CsCu2Br3 (Cmcm) by r²SCAN+rVV10 -> energy offset between the first and second valence bands 0.24 eV
Dy2CBrCl (P3m1) by r²SCAN+rVV10 -> energy offset between the first and second valence bands 0.00 eV
BaAg2Pa2S7 (I4/mmm) by r²SCAN+rVV10 -> energy offset between the first and second valence bands 0.00 eV
Cs2AsBrCl6 (Fm-3m) by r²SCAN+rVV10 -> energy offset between the first and second valence bands 0.00 eV
PbCdF4 (P4/mmm) by DFT (r2SCAN) -> energy offset between the first and second valence bands 1.67 eV
ZnTa4Te4Se4 (F-43m) by r²SCAN+rVV10 -> energy offset between the first and second valence bands 0.00 eV
Tl2Ta2(HP5O16)(PO4)2 (P21/m) by DFT (r2SCAN) -> energy offset between the first and second valence bands 0.00 eV
Rb2Sn(IO3)6 (R-3) by DFT (r2SCAN) -> energy offset between the first and second valence bands 0.00 eV
Rb2PtI4Br2 (I4/mmm) by r²SCAN+rVV10 -> energy offset between the first and second valence bands 0.31 eV
CsBiIn2Cl6 (R3) by r²SCAN+rVV10 -> energy offset between the first and second valence bands 0.30 eV
SrCu2S2 (Fddd) by DFT (r2SCAN) -> energy offset between the first and second valence bands 0.17 eV
TlEr2Cu3S5 (Cmcm) by DFT (r2SCAN) -> energy offset between the first and second valence bands 0.00 eV
quartz-type BPO4 by DFT (r2SCAN) -> energy offset between the first and second valence bands 0.03 eV
C14H14BrNO5 (P2_1) by r²SCAN+rVV10 -> energy offset between the first and second valence bands 0.70 eV
K2Cd3Te4 (Pnma) by r²SCAN+rVV10 -> energy offset between the first and second valence bands 0.00 eV
Sr4P2Se (Fd-3m) by r²SCAN+rVV10 -> energy offset between the first and second valence bands 0.00 eV
Tl3Mg2ZnF9 (P-3m1) by DFT (r2SCAN) -> energy offset between the first and second valence bands 0.03 eV
KNBr (C2/m) by r²SCAN+rVV10 -> energy offset between the first and second valence bands 0.07 eV
Rb2Ga2O(PO4)2 (P-1) by DFT (r2SCAN) -> energy offset between the first and second valence bands 0.00 eV
Mg(NH3)2I2 (C2/m) by r²SCAN+rVV10 -> energy offset between the first and second valence bands 0.14 eV
KN3O4 (P21/c) by DFT (r2SCAN) -> energy offset between the first and second valence bands 0.00 eV
C26H30O19 (C2) by r²SCAN+rVV10 -> energy offset between the first and second valence bands 0.00 eV
K3At2Cl (P-3m1) by r²SCAN+rVV10 -> energy offset between the first and second valence bands 0.00 eV
KYSiS4 (P2_1) by DFT (r2SCAN) -> energy offset between the first and second valence bands 0.01 eV
RhP3O9 (Cc) by DFT (r2SCAN) -> energy offset between the first and second valence bands 0.07 eV
BiZnInS4 (Imma) by DFT (r2SCAN) -> energy offset between the first and second valence bands 0.04 eV
K3La3SnS8 (R-3m) by r²SCAN+rVV10 -> energy offset between the first and second valence bands 0.00 eV
Zn2NCl (I-42d) by DFT (r2SCAN) -> energy offset between the first and second valence bands 0.00 eV
Cs2ZnTiSe4 (Fddd) by r²SCAN+rVV10 -> energy offset between the first and second valence bands 0.00 eV
Na2TbWO4(PO4) (Ibca) by DFT (r2SCAN) -> energy offset between the first and second valence bands 0.00 eV
Ba2Ni3O8 (C2/m) by r²SCAN+U -> energy offset between the first and second valence bands 0.17 eV
SnSe (P2_1/m) by r²SCAN+rVV10 -> energy offset between the first and second valence bands 0.98 eV